Computed values

We ran r²SCAN+SOC on electrons in KNa3WO5 (space group C2/m) (remark: The electrons are so heavy that they may hop rather than move in bands, which the calculation assumes) and found that its Seebeck coefficient at 900 K (doping 1e+18 per cm³) is -823 μV/K, its Seebeck coefficient at 900 K (doping 1e+19 per cm³) is -625 μV/K, its Seebeck coefficient at 900 K (doping 1e+20 per cm³) is -426 μV/K and its Seebeck coefficient at 900 K (doping 1e+21 per cm³) is -226 μV/K.
We ran PBEsol+DMFT on LaYCo$_2$ (space group Amm2) and found that its largest lasting moment of a d shell in the paramagnet is 0.255 μB and its largest instantaneous moment of a d shell is 1.461 μB.
We ran SevenNet-0 (machine-learned potential) on V$_6$SnPb (space group Pm$\bar{3}$) (remark: without LO-TO splitting) and found that its highest zone-center phonon frequency is 215 cm⁻¹.
When Cu$_2$Ga$_2$SF$_6$ (space group Fd$\bar{3}$m) is calculated with r2SCAN, the density is 5.00 g/cm³ and the cohesive energy is 3.96 eV/atom.
When tungsten phosphide (space group Fm$\bar{3}$m) is calculated with HSEsol (remark: doubtful: it includes the strain energy of another functional's geometry), the energy relative to the Pnma structure is 954.0 meV/atom.
When Na$_3$LiCuTeO$_6$ (space group C2) is calculated with r²SCAN+U, the net magnetic moment is 0.08 μB per atom.
When Y$_4$ZnGa$_3$ (space group Pmm2) is calculated with r2SCAN, the log moment slope with log volume is -1.23 and the hydrostatic bulk modulus is 68.6 GPa.
When the (11$\bar{1}$) surface plane of AuAsO$_4$ (space group C2/c) (O (out of AsO$_2$) termination above AsO (out of AsO$_2$) and O, from the bulk band edges) is calculated with r2SCAN, the surface electron affinity is 5.62 eV.